{"compound": "Be4CuSc", "space_group": "Cmmm", "method": "r²SCAN, harmonic", "upper edge divided by lower edge of the lowest-frequency gap in the r2SCAN phonon spectrum (set to 1 without a gap)": 1.04, "E_ZPE (r2SCAN) [meV per atom]": 70.7, "r²SCAN-calculated S_vib at 298 K [J/(mol K)]": 98.4}
{"compound": "Bi2Mg2Sr", "space_group": "P-3m1", "method": "r²SCAN+rVV10, harmonic", "upper edge divided by lower edge of the lowest-frequency gap in the r2SCAN phonon spectrum (set to 1 without a gap)": 1.07, "E_ZPE (r2SCAN) [meV per atom]": 24.3, "r²SCAN-calculated S_vib at 298 K [J/(mol K)]": 205.5}
{"compound": "claudetite (As2O3)", "space_group": "P21/c", "method": "r²SCAN+rVV10, harmonic", "upper edge divided by lower edge of the lowest-frequency gap in the r2SCAN phonon spectrum (set to 1 without a gap)": 1.08, "E_ZPE (r2SCAN) [meV per atom]": 66.1, "r²SCAN-calculated S_vib at 298 K [J/(mol K)]": 113.0, "measured": "standard entropy = 117 J/(mol K) (claudetite, 298.15 K)"}
{"compound": "fluorite-type CuAl2", "space_group": "Fm-3m", "method": "r²SCAN, harmonic", "upper edge divided by lower edge of the lowest-frequency gap in the r2SCAN phonon spectrum (set to 1 without a gap)": 1, "E_ZPE (r2SCAN) [meV per atom]": 43.2, "r²SCAN-calculated S_vib at 298 K [J/(mol K)]": 74.7}
{"compound": "AlGaCl6", "space_group": "P312", "method": "r²SCAN+rVV10, harmonic", "upper edge divided by lower edge of the lowest-frequency gap in the r2SCAN phonon spectrum (set to 1 without a gap)": 1.13, "E_ZPE (r2SCAN) [meV per atom]": 39.3, "r²SCAN-calculated S_vib at 298 K [J/(mol K)]": 232.8}
{"compound": "CaBeC", "space_group": "Pnma", "method": "r²SCAN, harmonic", "upper edge divided by lower edge of the lowest-frequency gap in the r2SCAN phonon spectrum (set to 1 without a gap)": 1, "E_ZPE (r2SCAN) [meV per atom]": 78.7, "r²SCAN-calculated S_vib at 298 K [J/(mol K)]": 47.4}
{"compound": "MgKSb", "space_group": "P4/nmm", "system": "element: K", "method": "r²SCAN, harmonic", "upper edge divided by lower edge of the lowest-frequency gap in the r2SCAN phonon spectrum (set to 1 without a gap)": 1.29, "E_ZPE (r2SCAN) [meV per atom]": 25.3, "r²SCAN-calculated S_vib at 298 K [J/(mol K)]": 116.7, "lattice specific heat at 298 K in the harmonic approximation (r2SCAN) [J/(mol K)]": 71.7, "average vibrational frequency of K (r2SCAN) [1/cm]": 102, "r2SCAN rms vibrational amplitude of K per Cartesian direction at 298 K [angstrom]": 0.149}
{"compound": "RuRhSb2", "space_group": "Pmc21", "system": "element: Sb", "method": "r²SCAN+rVV10, harmonic", "upper edge divided by lower edge of the lowest-frequency gap in the r2SCAN phonon spectrum (set to 1 without a gap)": 1, "E_ZPE (r2SCAN) [meV per atom]": 29.7, "r²SCAN-calculated S_vib at 298 K [J/(mol K)]": 134.8, "average vibrational frequency of Sb (r2SCAN) [1/cm]": 156, "average force constant of the Sb atoms from the r2SCAN meta-GGA [N/m]": 193, "r2SCAN rms vibrational amplitude of Sb per Cartesian direction at 0 K [angstrom]": 0.032}
{"compound": "CuNaH3", "space_group": "I4/mcm", "method": "r²SCAN, harmonic", "upper edge divided by lower edge of the lowest-frequency gap in the r2SCAN phonon spectrum (set to 1 without a gap)": 1, "E_ZPE (r2SCAN) [meV per atom]": 116.5, "r²SCAN-calculated S_vib at 298 K [J/(mol K)]": 68.5}
{"compound": "Al2LuSi2", "space_group": "P-3m1", "method": "r²SCAN, harmonic", "upper edge divided by lower edge of the lowest-frequency gap in the r2SCAN phonon spectrum (set to 1 without a gap)": 1.3, "E_ZPE (r2SCAN) [meV per atom]": 44.5, "r²SCAN-calculated S_vib at 298 K [J/(mol K)]": 133.5, "lattice specific heat at 298 K in the harmonic approximation (r2SCAN) [J/(mol K)]": 109.5}
{"compound": "Sn2CuCoHf2", "space_group": "I-42d", "system": "element: Sn", "method": "r²SCAN, harmonic", "upper edge divided by lower edge of the lowest-frequency gap in the r2SCAN phonon spectrum (set to 1 without a gap)": 1.06, "E_ZPE (r2SCAN) [meV per atom]": 29.8, "r²SCAN-calculated S_vib at 298 K [J/(mol K)]": 202.8, "average vibrational frequency of Sn (r2SCAN) [1/cm]": 151, "average force constant of the Sn atoms from the r2SCAN meta-GGA [N/m]": 174, "r2SCAN rms vibrational amplitude of Sn per Cartesian direction at 0 K [angstrom]": 0.0325}
{"compound": "ZnPd2Ca2", "space_group": "Immm", "system": "element: Zn", "method": "r²SCAN, harmonic", "upper edge divided by lower edge of the lowest-frequency gap in the r2SCAN phonon spectrum (set to 1 without a gap)": 1, "E_ZPE (r2SCAN) [meV per atom]": 24.7, "r²SCAN-calculated S_vib at 298 K [J/(mol K)]": 192.0, "average vibrational frequency of Zn (r2SCAN) [1/cm]": 134, "average force constant of the Zn atoms from the r2SCAN meta-GGA [N/m]": 80, "r2SCAN rms vibrational amplitude of Zn per Cartesian direction at 0 K [angstrom]": 0.0485}
{"compound": "NaSbTeSe", "space_group": "R3m", "method": "r²SCAN+rVV10, harmonic", "upper edge divided by lower edge of the lowest-frequency gap in the r2SCAN phonon spectrum (set to 1 without a gap)": 1, "E_ZPE (r2SCAN) [meV per atom]": 19.7, "r²SCAN-calculated S_vib at 298 K [J/(mol K)]": 177.2, "lattice specific heat at 298 K in the harmonic approximation (r2SCAN) [J/(mol K)]": 97.2}
{"compound": "Cs5At4Cl", "space_group": "P4/mmm", "system": "element: Cl", "method": "r²SCAN+rVV10, harmonic", "upper edge divided by lower edge of the lowest-frequency gap in the r2SCAN phonon spectrum (set to 1 without a gap)": 1, "E_ZPE (r2SCAN) [meV per atom]": 9.5, "r²SCAN-calculated S_vib at 298 K [J/(mol K)]": 616, "average vibrational frequency of Cl (r2SCAN) [1/cm]": 80, "average force constant of the Cl atoms from the r2SCAN meta-GGA [N/m]": 14}
{"compound": "SrTa2O6 (strontium metatantalate)", "space_group": "P4/mmm", "method": "r²SCAN, harmonic", "upper edge divided by lower edge of the lowest-frequency gap in the r2SCAN phonon spectrum (set to 1 without a gap)": 1, "E_ZPE (r2SCAN) [meV per atom]": 62.2, "r²SCAN-calculated S_vib at 298 K [J/(mol K)]": 198.0, "lattice specific heat at 298 K in the harmonic approximation (r2SCAN) [J/(mol K)]": 176.4}
{"compound": "NaLuF4 (sodium lutetium fluoride)", "space_group": "I4_1/amd", "method": "r²SCAN, harmonic", "upper edge divided by lower edge of the lowest-frequency gap in the r2SCAN phonon spectrum (set to 1 without a gap)": 1, "E_ZPE (r2SCAN) [meV per atom]": 46.9, "r²SCAN-calculated S_vib at 298 K [J/(mol K)]": 148.8, "lattice specific heat at 298 K in the harmonic approximation (r2SCAN) [J/(mol K)]": 130.2}
{"compound": "Ba2SrI6", "space_group": "P-3", "method": "r²SCAN, harmonic", "upper edge divided by lower edge of the lowest-frequency gap in the r2SCAN phonon spectrum (set to 1 without a gap)": 1, "E_ZPE (r2SCAN) [meV per atom]": 12.9, "r²SCAN-calculated S_vib at 298 K [J/(mol K)]": 487.8, "lattice specific heat at 298 K in the harmonic approximation (r2SCAN) [J/(mol K)]": 222.3}
{"compound": "KBiF6 (potassium hexafluorobismuthate)", "space_group": "R-3", "method": "r²SCAN, harmonic", "upper edge divided by lower edge of the lowest-frequency gap in the r2SCAN phonon spectrum (set to 1 without a gap)": 1.11, "E_ZPE (r2SCAN) [meV per atom]": 44.6, "r²SCAN-calculated S_vib at 298 K [J/(mol K)]": 252.0}
{"compound": "Bi2Ge2PoTe4", "space_group": "R3m", "method": "r²SCAN+D4, harmonic", "upper edge divided by lower edge of the lowest-frequency gap in the r2SCAN phonon spectrum (set to 1 without a gap)": 1, "E_ZPE (r2SCAN) [meV per atom]": 15.6, "r²SCAN-calculated S_vib at 298 K [J/(mol K)]": 450.0}
{"compound": "Al2In2Si3O10", "space_group": "Fdd2", "method": "r²SCAN+rVV10, harmonic", "upper edge divided by lower edge of the lowest-frequency gap in the r2SCAN phonon spectrum (set to 1 without a gap)": 1.07, "E_ZPE (r2SCAN) [meV per atom]": 86.7, "r²SCAN-calculated S_vib at 298 K [J/(mol K)]": 342}
{"compound": "rock-salt scandium monoxide (ScO)", "method": "r²SCAN, harmonic", "upper edge divided by lower edge of the lowest-frequency gap in the r2SCAN phonon spectrum (set to 1 without a gap)": 1.42, "E_ZPE (r2SCAN) [meV per atom]": 57.5, "r²SCAN-calculated S_vib at 298 K [J/(mol K)]": 39.6, "lattice specific heat at 298 K in the harmonic approximation (r2SCAN) [J/(mol K)]": 40.8}
{"compound": "Cs2SrH2F2", "space_group": "I4/mmm", "method": "r²SCAN+rVV10, harmonic", "upper edge divided by lower edge of the lowest-frequency gap in the r2SCAN phonon spectrum (set to 1 without a gap)": 1.64, "E_ZPE (r2SCAN) [meV per atom]": 48.3, "r²SCAN-calculated S_vib at 298 K [J/(mol K)]": 242.2}
{"compound": "RhTmO3", "space_group": "Pnma", "method": "r²SCAN, harmonic", "upper edge divided by lower edge of the lowest-frequency gap in the r2SCAN phonon spectrum (set to 1 without a gap)": 1, "E_ZPE (r2SCAN) [meV per atom]": 65.2, "r²SCAN-calculated S_vib at 298 K [J/(mol K)]": 102.0}
{"compound": "Ru2BaSb2", "space_group": "I4/mmm", "system": "element: Sb", "method": "r²SCAN+rVV10, harmonic", "upper edge divided by lower edge of the lowest-frequency gap in the r2SCAN phonon spectrum (set to 1 without a gap)": 1, "E_ZPE (r2SCAN) [meV per atom]": 27.1, "r²SCAN-calculated S_vib at 298 K [J/(mol K)]": 188.5, "average vibrational frequency of Sb (r2SCAN) [1/cm]": 153, "average force constant of the Sb atoms from the r2SCAN meta-GGA [N/m]": 201, "r2SCAN rms vibrational amplitude of Sb per Cartesian direction at 0 K [angstrom]": 0.0351}
{"compound": "Y2SbAs", "space_group": "R-3m", "method": "r²SCAN+rVV10, harmonic", "upper edge divided by lower edge of the lowest-frequency gap in the r2SCAN phonon spectrum (set to 1 without a gap)": 1, "E_ZPE (r2SCAN) [meV per atom]": 25.9, "r²SCAN-calculated S_vib at 298 K [J/(mol K)]": 146.4}
{"compound": "orthorhombic beryllium silicon nitride (BeSiN2)", "space_group": "Pna2_1", "system": "element: Be", "method": "r²SCAN, harmonic", "upper edge divided by lower edge of the lowest-frequency gap in the r2SCAN phonon spectrum (set to 1 without a gap)": 1, "E_ZPE (r2SCAN) [meV per atom]": 117.5, "r²SCAN-calculated S_vib at 298 K [J/(mol K)]": 28.4, "average vibrational frequency of Be (r2SCAN) [1/cm]": 617, "average force constant of the Be atoms from the r2SCAN meta-GGA [N/m]": 214, "r2SCAN rms vibrational amplitude of Be per Cartesian direction at 0 K [angstrom]": 0.0574}
{"compound": "B2O3 (boron trioxide)", "space_group": "Cc", "method": "r²SCAN+rVV10, harmonic", "upper edge divided by lower edge of the lowest-frequency gap in the r2SCAN phonon spectrum (set to 1 without a gap)": 1.07, "E_ZPE (r2SCAN) [meV per atom]": 132.1, "r²SCAN-calculated S_vib at 298 K [J/(mol K)]": 62.5, "measured": "B2O3 (hexagonal, P3121): standard entropy = 53.97 J/(mol K) (298 K)"}
{"compound": "BaNaK3Sb2", "space_group": "R3m", "system": "element: Ba", "method": "r²SCAN+rVV10, harmonic", "upper edge divided by lower edge of the lowest-frequency gap in the r2SCAN phonon spectrum (set to 1 without a gap)": 1.11, "E_ZPE (r2SCAN) [meV per atom]": 17.3, "r²SCAN-calculated S_vib at 298 K [J/(mol K)]": 340.9, "average vibrational frequency of Ba (r2SCAN) [1/cm]": 55, "average force constant of the Ba atoms from the r2SCAN meta-GGA [N/m]": 33, "r2SCAN rms vibrational amplitude of Ba per Cartesian direction at 0 K [angstrom]": 0.0566}
{"compound": "NiCa4O6", "space_group": "R-3c", "system": "element: Ca", "method": "r²SCAN, harmonic", "upper edge divided by lower edge of the lowest-frequency gap in the r2SCAN phonon spectrum (set to 1 without a gap)": 1, "E_ZPE (r2SCAN) [meV per atom]": 62.6, "r²SCAN-calculated S_vib at 298 K [J/(mol K)]": 201, "average vibrational frequency of Ca (r2SCAN) [1/cm]": 232, "average force constant of the Ca atoms from the r2SCAN meta-GGA [N/m]": 145, "r2SCAN rms vibrational amplitude of Ca per Cartesian direction at 0 K [angstrom]": 0.0459}
{"compound": "YSiH", "space_group": "Cmcm", "system": "element: H", "method": "r²SCAN, harmonic", "upper edge divided by lower edge of the lowest-frequency gap in the r2SCAN phonon spectrum (set to 1 without a gap)": 1.04, "E_ZPE (r2SCAN) [meV per atom]": 83.7, "r²SCAN-calculated S_vib at 298 K [J/(mol K)]": 57.0, "average vibrational frequency of H (r2SCAN) [1/cm]": 912, "average force constant of the H atoms from the r2SCAN meta-GGA [N/m]": 50, "r2SCAN rms vibrational amplitude of H per Cartesian direction at 0 K [angstrom]": 0.1365}
{"compound": "Hg2MoSe2", "space_group": "R3m", "method": "r²SCAN+rVV10, harmonic", "upper edge divided by lower edge of the lowest-frequency gap in the r2SCAN phonon spectrum (set to 1 without a gap)": 1.13, "E_ZPE (r2SCAN) [meV per atom]": 25.5, "r²SCAN-calculated S_vib at 298 K [J/(mol K)]": 226.0}
{"compound": "TeCl3F3", "space_group": "R3", "system": "element: Cl", "method": "r²SCAN+D4, harmonic", "upper edge divided by lower edge of the lowest-frequency gap in the r2SCAN phonon spectrum (set to 1 without a gap)": 2.11, "E_ZPE (r2SCAN) [meV per atom]": 46.0, "r²SCAN-calculated S_vib at 298 K [J/(mol K)]": 234.5, "lattice specific heat at 298 K in the harmonic approximation (r2SCAN) [J/(mol K)]": 149.1, "average vibrational frequency of Cl (r2SCAN) [1/cm]": 179}